compound & symmetry & case & method & calculated VBM–CBM gap [eV] \\
\hline
LaY2O4 & Cmcm, No. 63 & - & HSE06 & 0.00 \\
SrCaPI & R3m & - & HSE06+D3 & 2.20 \\
NaO2Cl & C2/c, No. 15 & [001] axis strained uniaxially by -0.5% & HSE06 & 4.28 \\
MgCd6Te7 & R3m, No. 160 & - & LMBJ & 1.83 \\
SrSnS2 & Pmc21 & - & HSE06 & 0.88 \\
PuCuAsO & P4/nmm, No. 129 & - & HSE06 & 0.00 \\
KTi4O3N2 & R-3m, No. 166 & - & r²SCAN+rVV10 & 0.00 \\
CuMg2AlSe4 & I-4 & - & HSE06 & 2.76 \\